First-principles data

We ran r²SCAN-L on Li1 Lu2 O6 Ru1 (space group P21/c, No. 14) (-2.4% strain applied along the [010] axis) and found that its net spin moment is 0.30 μB/atom. We ran r²SCAN on La3Sn4 (space group Cmcm) and found that its K0 is 57 GPa. When Gd4 O12 Zr3 (space group P-1, No. 2) (300 K) is calculated with r²SCAN, the phonon frequency at which cumulative κ_lat reaches 50% of the total is 48 cm-1 and the phonon frequency at which cumulative κ_lat reaches 90% of the total is 137 cm-1. When Cd2 Mg1 O3 (space group Cmc21, No. 36) is calculated with r²SCAN, the K0 is 111 GPa. When a Br monovacancy (V_Br) in C12H18Br4 (space group Cc, No. 9) (4a position with (x, y, z) = (0.36, 0.02, 0.31)) is calculated with HSE, the charge-state transition level (1+/0) referenced to the VBM is 1.02 eV, the charge-state transition level (1+/0) under the CBM is 4.34 eV, the charge-state transition level (0/1-) referenced to the VBM is 2.47 eV and the charge-state transition level (0/1-) under the CBM is 2.89 eV. We ran r²SCAN on Cr1 W2 (space group I4/mmm, No. 139) and found that its EFG tensor eigenvalue Vzz for W is 0.05 ×10²¹ V/m², its quadrupole asymmetry parameter for tungsten is 0.00, its EFG tensor eigenvalue Vzz for Cr is -0.17 ×10²¹ V/m², its quadrupole asymmetry parameter for chromium is 0.00, its unsigned quadrupole coupling constant (QCC) of Cr is 0.634 MHz and its max. NQR freq. (Cr) is 0.317 MHz. We ran r²SCAN on Ga4 La5 (space group C2/m, No. 12) and found that its volumetric mass density is 6.278 g/cm^3, its mean nearest-neighbour distance is 2.950 Å, its lattice parameter a is 11.29 Å, its b is 4.745 Å, its unit-cell parameter c is 10.73 Å and its conventional unit cell angle β is 116.4 degrees. When S1 Sn1 Th1 (space group P4/nmm, No. 129) is calculated with HSE, the computed bandgap energy is 0.00 eV. We ran r²SCAN on Pt1 Rh1 Sn1 Ti1 (space group I-4m2, No. 119) and found that its L* value is 78, its CIELAB a* (+ red, − green) is -3, its yellowness (b*) is 2 and its C*ab is 3. When As1 Nb1 Rh1 (space group Pnma, No. 62) is calculated with r²SCAN, the mean Nb Bader volume is 14.3 Å³, the mean Rh Bader volume is 16.1 Å³ and the mean As Bader volume is 15.8 Å³. We ran r²SCAN on Fe1 Ir4 (121) (space group I4/m, No. 87) (terminated by Fe1 Ir4 over Fe1 Ir4) and found that its average surface stress (fxx + fyy)/2 (positive in tension) is 3.8 N/m. When As4 B1 Ga4 Sb1 (space group R3m, No. 160) is calculated with DFT-LDA, the computed HOMO-LUMO energy gap ΔEHL is 0.000 eV. When RbDy(SO4)2 (space group Pnna) is calculated with r²SCAN, the elastic constant C44 is 15.3 GPa, the elastic constant C55 is 44.6 GPa and the elastic constant C66 is 12.7 GPa. We ran r²SCAN on Ge1 In1 Pt1 (space group C2/m, No. 12) and found that its bare conduction-electron plasma energy Ep is 5.58 eV, its lowest of the three principal unscreened plasma energies is 4.56 eV, its lowest plasmon energy is 14.58 eV, its LSPR quality factor −ε′/ε″ (λ = 633 nm) is 0.07, its absorptance averaged over the solar spectrum in the opaque limit is 40 % and its T_vis of a 10 nm film is 22 %. We ran HSE on N on the C site next to a N interstitial defect (N_C–N_i) in 4H-silicon carbide and found that its charge-state transition level (2+/1+) referenced to the VBM is 0.45 eV, its charge-state transition level (2+/1+) under the CBM is 2.69 eV, its charge-state transition level (1+/0) referenced to the VBM is 0.75 eV and its charge-state transition level (1+/0) under the CBM is 2.39 eV. We ran r²SCAN+rVV10 on Li2AuGe (space group F-43m) and found that its elongation of the Wulff shape is 1, its degree of flatness of the equilibrium particle shape is 1, its area fraction of the dominant facet family in the Wulff shape is 95 %, its ⟨γ⟩_Wulff is 0.773 J/m², its formation energy of a 5 nm nanoparticle is -0.386 eV per atom and its Wulff crystal sphericity is 0.87. We ran r²SCAN on Li1 S4 Sc1 Te1 (space group Imma, No. 74) and found that its electron effective mass is 0.34 m0. We ran r²SCAN on the 121Sb Mössbauer spectrum of Pb4MnSb6S14 (space group P21/c) and found that its average isomer shift relative to InSb is -5.36 mm/s. We ran r²SCAN + SOC on sulvanite-type copper vanadium telluride (remark: The undoped crystal's own electrons and holes change the coefficient by 10 μV/K or more up to 10¹⁸ per cm³ at 600 K and up to 10¹⁹ at 900 K, and the second set's often at heavier doping and lower temperature too. Those values hang on the gap, and on giving electrons and holes the same relaxation time. r2SCAN usually makes a gap too narrow. HSE06 gives these bands a gap of 1.00 eV) and found that its intrinsic thermopower at 600 K with a scattering rate proportional to the density of states is 544 μV/K and its intrinsic thermopower at 900 K with a scattering rate proportional to the density of states is 363 μV/K. When C16H11Cl4CsO6 (space group P-1) is calculated with r²SCAN+rVV10, the elastic constant C11 is 22.3 GPa, the elastic constant C12 is 10.2 GPa, the elastic constant C13 is 10.2 GPa, the elastic constant C22 is 25.2 GPa, the elastic constant C23 is 9.2 GPa and the elastic constant C33 is 14.6 GPa. When Br2 Cl1 Cs1 Mn1 (space group P4/mmm, No. 123) is calculated with r²SCAN+U+rVV10, the unsigned quadrupole coupling constant (QCC) of Mn is 9.41 MHz, the max. NQR freq. (Mn) is 2.82 MHz, the EFG tensor eigenvalue Vzz for Br is 22.1 ×10²¹ V/m², the quadrupole asymmetry parameter for bromine is 0.07, the unsigned quadrupole coupling constant (QCC) of Br is 165 MHz and the max. NQR freq. (Br) is 82.4 MHz. When Pt2Ag3Au3 (space group Immm) is calculated with HSE, the computed bandgap energy is 0.00 eV. When Ga6 La2 Pt3 (space group P-62m, No. 189) is calculated with r²SCAN, the shear modulus G is 26.8 GPa, the elastic modulus is 74.0 GPa, the Poisson's ratio (μ) is 0.38, the volumetric mass density is 9.65 g/cm^3, the bulk modulus is 101 GPa and the elastic anisotropy (universal index) is 0.02. We ran r²SCAN on Cu3 Mg3 Y1 (space group P63/m, No. 176) and found that its resistivity–mean free path product along the worst axis is 19.5 ×10⁻¹⁶ Ω m².